{"formula": "Cu3AlS3", "sg": "R-3", "xc": "HSE06 hybrid DFT", "magnetic moment [Bohr magnetons per atom]": 0.0}
{"formula": "CsCaCu₃F₁₂", "sg": "#166", "xc": "r2SCAN meta-GGA", "calculated density [g cm⁻³]": 3.49, "E_compound − E_competing phases [meV per atom]": 2, "atomization energy per atom [eV/atom]": 3.78}